{"compound": "BaNi2P2", "space_group": "#70", "method": "r2SCAN", "volume per atom [Å³/atom]": 18}
{"compound": "AgAlCuSc", "space_group": "#216", "method": "PBEsol", "volume per atom [Å³/atom]": 16}